HAlO2 (R3m, #160) by MACE-MPA-0 (machine-learned potential) -> cell volume V (hexagonal axes) 96.35 Å³, number of formula units Z 3
Hf6C (P-31m, #162) by PET-OMAD-S (machine-learned potential) -> cell volume V 136.3 Å³, number of atoms in the cell 7
RbAuCl4 (C2/c) by optB88-vdW -> cell volume V (Z = 4) 685.9 Å³, volume per atom 28.58 Å³
Ba2MgCd4Al3 (P-4m2) by r2SCAN -> cell volume V (10 atoms) 266.1 Å³
PdAl3Bi3 (I4mm, #107) by r2SCAN -> cell volume V (Z = 2) 316.0 Å³
Cd2STe (P3m1, #156) by rSCAN -> cell volume V 120.4 Å³, number of atoms in the cell 4
Ca3Ag9Ga2 (Immm) by r2SCAN -> cell volume V 588.3 Å³, number of formula units Z 2
Tl2CaPaTe4 (P2/m) by r2SCAN+rVV10 -> cell volume V 280.4 Å³, number of atoms in the cell 8
Sr2MnO4 (I4/mmm, #139) by SevenNet-0 (machine-learned potential) -> cell volume V (Z = 2) 187.4 Å³
Al6Se5S (P3m1, #156) by PET-OMAD-S+D3(BJ) (machine-learned potential) -> cell volume V 273.2 Å³, number of atoms in the cell 12
GeSiCSn (Pmm2, #25) by PBEsol -> cell volume V 71.24 Å³, number of formula units Z 1, volume per atom 17.81 Å³
ZrNCl (R-3m) by r2SCAN+rVV10 -> cell volume V (hexagonal axes) 311.4 Å³, number of formula units Z 6
Ba3RuON4 (I4/mcm, #140) by r2SCAN -> cell volume V (36 atoms) 650.2 Å³
Ti2Cd3 (Fdd2, #43) by PET-OMat-S (machine-learned potential) -> cell volume V (Z = 8) 797.6 Å³
BeCdSn2As4 (I-42m, #121) by TPSS -> cell volume V (Z = 2) 408.4 Å³
lanthanum tungsten nitride (LaWN3) (Pmc21, #26) by BEEF-vdW -> cell volume V 133.6 Å³, number of formula units Z 2
GeSi2 (C2/m, #12) by PBE -> cell volume V 258.4 Å³, number of formula units Z 4
CsRbCd2Bi2 (P4mm, #99) by r2SCAN-L -> cell volume V (6 atoms) 228.9 Å³
U3Pt4 (R-3, #148) by r2SCAN -> cell volume V (hexagonal axes, Z = 6) 890.8 Å³, volume per atom 21.21 Å³
beta-germanium monotelluride by MACE-MPA-0 (machine-learned potential) -> cell volume V (Z = 4) 216.9 Å³
PdSiAs (F-43m) by PBE -> cell volume V 222.0 Å³, number of formula units Z 4
BaCa4Zn (P4/mmm, #123) by HSE06 -> cell volume V (Z = 1) 244.3 Å³
titanium monocarbide (TiC) (P63mc, #186) by PET-OMAD-S (machine-learned potential) -> cell volume V (8 atoms) 93.26 Å³, volume per atom 11.66 Å³
IrCu3Al2 (Cmmm, #65) by vdW-DF3-opt2 -> cell volume V 155.5 Å³, number of atoms in the cell 12, volume per atom 12.96 Å³
Ti2In (P63/mmc, #194) by PBEsol -> cell volume V (Z = 2) 107.3 Å³
LiAgPbTe2 (P3m1, #156) by r2SCAN -> cell volume V 142.4 Å³, number of atoms in the cell 5
NaEuIrH6 (F-43m) by r2SCAN -> cell volume V 399.6 Å³, number of formula units Z 4
La2CF (R-3m, #166) by r2SCAN -> cell volume V (hexagonal axes, Z = 3) 235.2 Å³
Au2Ga2TeSe3 (C2, #5) by PET-OMat-S (machine-learned potential) -> cell volume V 429.1 Å³, number of formula units Z 2
LaFe4Al8 (I4/mmm, #139) by r2SCAN -> cell volume V 397.3 Å³, number of formula units Z 2
Cs2NaLaBr5Cl (I4mm) by PBEsol -> cell volume V 737.3 Å³, number of formula units Z 2
TaNi (P4/nmm, #129) by PBEsol -> cell volume V (Z = 2) 56.29 Å³